Task: estimate the r²SCAN+rVV10 result for LaAuSb (space group No. 194).
Answer: net moment per formula unit 0.00 μB

Q: What does r²SCAN+rVV10 give for Si₆Se (space group No. 51)?
A: The net magnetic moment is 0.00 μB per formula unit.

Q: What does r²SCAN+rVV10 give for Ba₃NbBi₅ (space group No. 193)?
A: The total magnetic moment is 0.00 μB/formula unit.

Task: estimate the DFT (r2SCAN) result for CaLa₈Rh₄ (space group No. 12).
Answer: net moment 0.00 μB/formula unit